Computed values

| compound | symmetry | functional | remark | ΔE_f [eV per atom] |
|---|---|---|---|---|
| SrPbBr | No. 166 | AM05 | doubtful: it includes the strain energy of another functional's geometry | -1.21 |
| Ba2ZrS4 | I4/mmm | PBEsol | - | -1.98 |
| V2CoGa | No. 123 | r2SCAN | - | -0.23 |
| Hf2Sn2Te3S5 | No. 1 | rev-vdW-DF2 | doubtful: it includes the strain energy of another functional's geometry | -0.87 |